{"formula": "Gd3Ga5O12 garnet", "xc": "rev-vdW-DF2", "unit-cell volume (Z = 8) [Å³]": 1925, "volume per atom [Å³]": 12.03}